crystal	symmetry	method	remark	M_tot per f.u. [μB]
Cr2N5Ti2Zr	R3m	PBE	another spin order may be lower	4.29